DFT results

Crystal, Symmetry, Method, Result
rhombohedral Pd3Cd2In2, No. 166, DFT (r2SCAN), "unit cell volume (hexagonal axes, 21 atoms) 396.1 Å³"
rhombohedral GaBAsSb, No. 160, DFT (PBE), conventional cell volume (hexagonal axes) 243.8 Å³; number of atoms in the cell 12
monoclinic PdPoI2, No. 11, r2SCAN+rVV10, unit cell volume 255.2 Å³; number of atoms in the cell 8
hexagonal NiPtSi, No. 189, DFT (r2SCAN), volume of the unit cell (9 atoms) 113.3 Å³
tetragonal MoZnGa2, No. 139, OFR2, unit-cell volume 115.2 Å³; number of atoms in the cell 8
tetragonal LaMn2Si2, No. 139, DFT (PBE), volume of the conventional unit cell (10 atoms) 171.1 Å³; volume per atom 17.11 Å³
rhombohedral CaPbS2, No. 166, PET-OMAD-S (machine-learned potential), cell volume V (hexagonal axes) 290.8 Å³; number of atoms in the cell 12
orthorhombic Tl2TiCl5, No. 65, DFT (r2SCAN), volume of the conventional unit cell 956.2 Å³; number of formula units Z 4
zinc-blende SiGe, -, PBEsol+SOC, cell volume V 171.9 Å³; number of atoms in the cell 8
Sr2ZnI6, C2/m, r2SCAN+rVV10, volume of the conventional unit cell (Z = 2) 658.3 Å³
Ta4Fe2NiPtSn4, I-4, hybrid DFT (HSE06), cell volume 431.3 Å³; number of atoms in the cell 24
hexagonal Ti4AlGeN2, No. 187, SOGGA11, volume of the unit cell (8 atoms) 106.8 Å³; volume per atom 13.35 Å³
tetragonal TiRu2, No. 140, SevenNet-l3i5 (machine-learned potential), volume of the conventional unit cell 181.4 Å³; number of formula units Z 4
tetragonal Cu2GaAlS4, No. 82, MACE-MPA-0 (machine-learned potential), cell volume (16 atoms) 303.8 Å³; volume per atom 18.99 Å³
rhombohedral LiSnAs, No. 166, mBEEF, "cell volume (hexagonal axes, Z = 6) 392.4 Å³; volume per atom 21.80 Å³"
orthorhombic YGe, No. 62, DFT (r2SCAN), volume of the conventional unit cell (16 atoms) 363.5 Å³
fcc Ir, No. 225, DFT (r2SCAN), conventional cell volume (4 atoms) 56.80 Å³; volume per atom 14.20 Å³
SrRh2SiGe, I4mm, DFT (PBEsol), unit cell volume 179.7 Å³; number of formula units Z 2; volume per atom 17.97 Å³
rhombohedral Zn2In2S5, No. 160, PBE0, "unit cell volume (hexagonal axes, Z = 3) 600.2 Å³; volume per atom 22.23 Å³"
monoclinic Co2Fe, No. 15, SevenNet-0 (machine-learned potential), volume of the unit cell 132.6 Å³; number of atoms in the cell 12; volume per atom 11.05 Å³
HoO(NO3), Aem2, optB86b-vdW, unit cell volume (Z = 4) 294.0 Å³
Mo3Rh2Cu3, P-4m2, hybrid DFT (HSE06), unit cell volume 109.5 Å³; number of formula units Z 1
monoclinic Sc6Te5, No. 12, hybrid DFT (HSE06), unit cell volume 559.9 Å³; number of formula units Z 2
monoclinic Sn3Si2Ge, No. 8, GFN1-xTB (tight binding), volume of the conventional unit cell (12 atoms) 329.6 Å³